DFT results

Crystal & Symmetry & Method & Interband ε2 (3 eV) & Interband ε2 (5 eV) \\
\hline
LaAgSi2 & Cmcm & r2SCAN meta-GGA & 16 & 7.6 \\